Computed values

PET-OMat-S (machine-learned potential) gives ordered In0.8Al0.2As in Cm a cell volume V of 565.4 Å³ and a number of atoms in the cell of 20.
PBEsol predicts that LuGa2AlO6 in Cm has a cell volume V (Z = 2) of 227.4 Å³.
r2SCAN predicts that ZrSiGe in F222 has a volume of the unit cell of 415.4 Å³ and a number of formula units Z of 8.
PBEsol gives ordered Sc0.5In0.5N in C2/m a unit cell volume of 286.1 Å³, a number of atoms in the cell of 24 and a volume per atom of 11.92 Å³.
HSE06 gives Ag7Ni in Fm-3m a unit cell volume (Z = 4) of 537.3 Å³.
GAM predicts that TiK2N2 in P-3m1 has a cell volume of 93.76 Å³ and a number of formula units Z of 1.
GFN1-xTB (tight binding) predicts that SiGe9 in I-4m2 has a unit cell volume of 482.3 Å³, a number of formula units Z of 2 and a volume per atom of 24.12 Å³.
B1WC gives HgZnTe2 in P3m1 a cell volume (4 atoms) of 123.2 Å³.
r²SCAN+D3(BJ) gives Hf2LaKO6 in I-42m a cell volume V (20 atoms) of 270.5 Å³.
PBE gives TiZrSi4 in F222 a volume of the conventional unit cell of 372.0 Å³, a number of formula units Z of 4 and a volume per atom of 15.50 Å³.
PET-OMat-S (machine-learned potential) gives PtNi3Ta6 in Amm2 a cell volume of 316.7 Å³ and a number of formula units Z of 2.
PBEsol gives Pd2PtSi2 in P4/mbm a unit-cell volume (Z = 2) of 140.7 Å³.
PBEsol predicts that Ga3InPNSb2 in Pmm2 has a unit cell volume (Z = 1) of 179.4 Å³.
PBEsol gives AlPdRh2 in P4/mmm a unit cell volume (4 atoms) of 54.95 Å³.
MACE-MPA-0 (machine-learned potential) predicts that ZrHfCN in P2/m has a unit cell volume of 98.21 Å³, a number of atoms in the cell of 8 and a volume per atom of 12.28 Å³.
PBEsol gives U8PtSr7Ba16O48 in I4/mmm a conventional cell volume of 2770 Å³ and a number of formula units Z of 2.